Crystal  Symmetry  System  observed  Method  Remark  Result
TiGe₂O₆  C2/c  point defect Tiᵢ  -  r²SCAN with HSE06 band edges  further charges may be stable  E_ZPL (electron capture, initial charge +4) 3.03 eV; reorganization energy for electron capture by the q = +4 defect 0.78 eV; avg. phonon energy (e⁻ capture at q = +4) 68 meV; lower bound on the electron–phonon coupling strength (Huang–Rhys S) for electron capture at defect charge +4 11.4; classical nonradiative multiphonon (NMP) barrier for electron capture in charge state +4 1.63 eV; peak photon energy emitted if electron capture by the +4 charge state is radiative 2.25 eV
LaScGe  I4/mmm  -  -  r²SCAN  -  net magnetization 0.15 T; Fermi-level spin polarization 61 %
Y₄Ir₇Ge₆  Im3̄m  -  -  GGA-PBEsol  -  lowest Γ-point phonon frequency excluding acoustic modes (imaginary reported as negative) 61.39 cm⁻¹
Ta₈Ru₃Cu  P4/mmm  -  -  GGA-PBEsol  -  calculated E_gap 0.0 eV
CsWF₇ (cesium heptafluorotungstate(VI))  Pa3̄  -  -  HSE  -  calculated direct band gap 6.46 eV; calculated band gap with SOC 6.36 eV; calculated minimum vertical band gap in the presence of SOC 6.38 eV
KCoTeO₆  P312  -  -  r²SCAN+U  -  occupation n_5p per Te atom 1.2; tellurium 5p band centre (filled states only, valence band top at zero) -4.90 eV; occupation n_2p per O atom 4.9; oxygen 2p band centre (filled states only, valence band top at zero) -2.26 eV
Li₃Ra₂TaN₄  C2/c  -  -  r²SCAN  -  electron effective mass along an axis tilted 9 degrees from [101̄] 0.36 m_e; electron effective mass along an axis tilted 10 degrees from [101] 0.62 m_e; electron mass parallel to the b-axis 1.2 m_e
InGaSb (In fraction 0.8125)–CdSTe (Te fraction 0.875) heterointerface, coherently strained to (110)-oriented InSb  -  -  -  HSE06 with spin–orbit coupling  a layer has next to no gap  valence band discontinuity ΔEv (positive if higher in In₀.₈₁₂₅Ga₀.₁₈₇₅Sb) 0.776 eV; calculated band gap Eg of In₀.₈₁₂₅Ga₀.₁₈₇₅Sb -0.073 eV; calculated band gap Eg of CdS₀.₁₂₅Te₀.₈₇₅ 1.059 eV
Mg₂Rh₄GaSi  P4/mmm  -  -  PBEsol+DMFT  -  long-time d-shell moment in the paramagnet (maximum over sites) 0.031 Bohr magnetons; max. instantaneous d moment 1.088 Bohr magnetons; quasiparticle mass enhancement factor m*/mb 1.092
Ba2Cu4Sn3Bi  P-4m2  -2% biaxial strain in the (100) plane  -  GGA-PBEsol  -  volume per atom 23 A^3/atom
Ca3Ni4Al2  C2/m  -  -  r²SCAN  -  real part of the dielectric function at 633 nm -4.8; ε″(633 nm) 13
K2BaThO4  P2/m  -  -  r²SCAN  -  electron effective mass mn* (density of states) 0.58 m_e; NC (300 K) 1.1e+19 cm⁻³; splitting between the lowest and second-lowest conduction bands 0.21 eV; mh 2.7 m_e; effective hole mass for density of states calculations 4.6 m_e; valence band effective density of states Nv at 300 K 2.5e+20 cm⁻³
FePt₃  I4/mmm  biaxially strained by -1.5% in the (001) plane  -  HSE12s  -  calculated E_gap 0.0 eV
YSc₃O₆  Ia3̄  point defect Hᵢ  -  HSE  -  charge-state transition level (1−/1+) referenced to the VBM 3.59 eV; charge-state transition level (1−/1+) under the CBM 1.83 eV
zinc-blende InSb  F-43m  +2.4% uniaxial strain along [110]  unstrained InSb (sphalerite, F-43m): band gap 0.18 eV (at Γ)  HISS+SOC  -  calculated smallest direct gap 0.346 eV; E(ε) − E(0) 4.749 meV/atom; σ_uniaxial (tensile > 0) 1.900 GPa
Pt₁₅AgZn₄  P4/mmm  -  -  r²SCAN  -  DOS at EF 0.82 per eV per atom
Li₂SnF₆ (lithium hexafluorostannate)  P3̄1m  -  -  HSE  -  calculated direct band gap 7.85 eV
Ba₄Ag₂Ga  R3̄m  neutral point defect Ag_Ga, simulation box of 28 atoms  -  r²SCAN  -  average displacement of first-nearest-neighbor atoms away from the defect site 0.043 angstrom; largest displacement magnitude among host-lattice atoms 0.061 angstrom
LaMgGa  Pnma  -  -  r²SCAN  -  absorptive part of the interband relative permittivity at 3 eV 10; absorptive part of the interband relative permittivity at 5 eV 6.7
K2IrCl5·H2O  Pnma  -  -  r²SCAN  -  isochoric specific heat capacity (298 K) 0.473 J/(g K)
Mn₃GaVSe₈  R3m  -  -  r²SCAN  -  mean force-constant self-term for Mn 125 N/m; mean force-constant self-term for Ga 128 N/m; mean force-constant self-term for V 101 N/m; mean force-constant self-term for Se 98 N/m
Ti₃CoPt₂  P4/mmm  -  -  r²SCAN  -  DOS at EF 0.84 per eV per atom
Sc₆ZnTe₂(112̄0) surface  P6̄2m  -  -  r²SCAN  -  surface energy σ 1.1 J/m2
BaLaPt₂Zn₂  P3̄m1  -  -  r²SCAN  -  ⟨q_Bader⟩(Ba) 1.27 e; ⟨q_Bader⟩(La) 1.59 e; ⟨q_Bader⟩(Pt) -1.45 e; ⟨q_Bader⟩(Zn) 0.02 e